Computed values

We ran PBEsol on ZrVSb (I4/mmm, no. 139) and found that its unit-cell volume (Z = 4) is 227.6 Å³. When Al₄B₉ (R3̄m, no. 166) is calculated with r2SCAN, the unit-cell volume (hexagonal axes, Z = 6) is 670.8 Å³ and the volume per atom is 8.600 Å³. When Ti₂CoNiSi₂ (P2₁/m, no. 11) is calculated with PBE, the unit-cell volume is 157.6 Å³, the number of formula units Z is 2 and the volume per atom is 13.13 Å³. We ran Stillinger-Weber (force field) on HgZnSTe (R3m, no. 160) and found that its unit-cell volume (hexagonal axes) is 619.6 Å³ and its number of formula units Z is 6. We ran PET-OMat-S (machine-learned potential) on NaCl-type lanthanum nitride and found that its unit-cell volume is 149.6 Å³, its number of atoms in the cell is 8 and its volume per atom is 18.69 Å³. We ran r2SCAN on LaRh₆GaGe₃ (P6̄m2, no. 187) and found that its unit-cell volume (11 atoms) is 173.4 Å³. When Ba₄Zn₅Bi (C2/m, no. 12) is calculated with PET-MAD-S 1.6 (machine-learned potential), the unit-cell volume is 622.2 Å³ and the number of formula units Z is 2. When Nb₂MoGe₂ (P4/mbm, no. 127) is calculated with rMS-RPBEl, the unit-cell volume is 161.3 Å³ and the number of formula units Z is 2. When RbAcPtO₃ (C2/m, no. 12) is calculated with r2SCAN, the unit-cell volume is 431.8 Å³, the number of formula units Z is 4 and the volume per atom is 17.99 Å³. We ran PBEsol on L12 Pt₃Fe (Pm3̄m, no. 221) (remark: not the ground state) and found that its unit-cell volume is 57.30 Å³ and its number of formula units Z is 1. When Pb₂Si₃C₃Sn₂ (P3m1, no. 156) is calculated with rev-vdW-DF2, the unit-cell volume is 187.7 Å³ and the number of formula units Z is 1. We ran PBEsol on Hf₃VO₈ (C2/m, no. 12) and found that its unit-cell volume is 280.2 Å³ and its number of formula units Z is 2. When C₄H₂₄B₂MgN₄ (P2₁2₁2, no. 18) is calculated with r²SCAN+rVV10, the unit-cell volume is 525.0 Å³ and the number of formula units Z is 2. When Mo₉P (P4/m, no. 83) is calculated with PBE, the unit-cell volume (Z = 1) is 153.3 Å³ and the volume per atom is 15.33 Å³. We ran optB86b-vdW on HfAu4Zn3 (P4/mmm) and found that its unit-cell volume (Z = 1) is 134.2 Å³. When CuZnF5 (C2/m) is calculated with SevenNet-0 (machine-learned potential), the unit-cell volume (Z = 2) is 176.7 Å³. We ran r²SCAN+rVV10 on Fe₆CoGe (R3̄m, no. 166) and found that its unit-cell volume (hexagonal axes) is 280.6 Å³, its number of formula units Z is 3 and its volume per atom is 11.69 Å³. When WSe3 (P-421m) is calculated with MACE-MPA-0+D3(BJ) (machine-learned potential) (remark: doubtful: it relaxed to a cell whose proportions differ from the given one's by over 8%), the unit-cell volume is 473.5 Å³ and the number of formula units Z is 4. We ran SCAN+rVV10 on Cd2Be2SeTe3 (P3m1) and found that its unit-cell volume (8 atoms) is 213.4 Å³. We ran r2SCAN on IrZnGa₂ (Fm3̄m, no. 225) and found that its unit-cell volume (Z = 4) is 230.6 Å³ and its volume per atom is 14.41 Å³. We ran PET-OMat-S (machine-learned potential) on NaAlI₄ (sodium tetraiodoaluminate) (I4̄, no. 82) and found that its unit-cell volume (Z = 2) is 613.0 Å³. We ran r²SCAN+rVV10 on Li₄Zn₇Ge₃P₁₀ (C2, no. 5) and found that its unit-cell volume is 840.5 Å³ and its number of atoms in the cell is 48. When Be₃CdCu₃S₇ (R3m, no. 160) is calculated with PBEsol, the unit-cell volume (hexagonal axes) is 697.8 Å³ and the number of formula units Z is 3. We ran PBE on zinc-blende InP (F-43m) and found that its unit-cell volume is 214.5 Å³, its number of atoms in the cell is 8 and its volume per atom is 26.82 Å³. We ran r2SCAN on Ag₃Cu₃P₂S₈ (P1, no. 1) and found that its unit-cell volume (Z = 1) is 306.2 Å³. We ran LAK on IrPb2 (Fm-3m) and found that its unit-cell volume (Z = 4) is 311.7 Å³. When ordered Hf₀.₅Zr₀.₅OS (R3̄m, no. 166) is calculated with r²SCAN+rVV10, the unit-cell volume (hexagonal axes, 36 atoms) is 598.3 Å³. We ran MS2 on Li2CdSiSe3Te (Cm) and found that its unit-cell volume is 402.2 Å³ and its number of formula units Z is 2. When HfNiGa (P6̄2m, no. 189) is calculated with r2SCAN, the unit-cell volume (Z = 3) is 135.7 Å³. When Na₂Ca₂NF₃ (R3̄m, no. 166) is calculated with r2SCAN, the unit-cell volume (hexagonal axes, Z = 3) is 333.8 Å³. When TlSe-type thallium indium diselenide is calculated with LDA, the unit-cell volume is 424.2 Å³ and the number of formula units Z is 4. When TaSn₂ (P6₂22, no. 180) is calculated with PET-MAD-S 1.6 (machine-learned potential), the unit-cell volume is 184.8 Å³ and the number of atoms in the cell is 9.